Computed values

| Compound | Space group | Method | Energy of formation [eV/atom] |
|---|---|---|---|
| Ga₂SbTe₄ | I4/m | DFT-LDA | -0.12 |
| Tl₂Fe(SeO₃)₂ | C2/m | r2SCAN+U+rVV10 | -1.03 |
| Sc₄Ni₂InGe₄ | C2/m | r2SCAN meta-GGA | -0.80 |
| TaRu₃ | I4/mmm | DFT (PBEsol) | -0.12 |